Simulation summary

r²SCAN run on Hf3ZrO (P-1) finished: magnetic moment = 0.00 μB per formula unit
r²SCAN+rVV10 run on Rb3LaO3 (C2/m) finished: magnetic moment = 0.00 μB per formula unit